DFT results

tetragonal In3AsSe2 [I4/mmm], spin-orbit: if heavy by r²SCAN => logarithmic mean energy of the phonons that couple in r2SCAN, with any correction for spin-orbit coupling 12.0 meV, London penetration depth without defects in r2SCAN, with any correction for spin-orbit coupling 42 nm, coherence length without defects in r2SCAN, with any correction for spin-orbit coupling 510 nm, spread of the superconducting gap over the Fermi surface in r2SCAN, with any correction for spin-orbit coupling 42 %, product of λ and the phonons' mean square energy in r2SCAN, with any correction for spin-orbit coupling 100 meV², thermodynamic critical field at 0 K 12 mT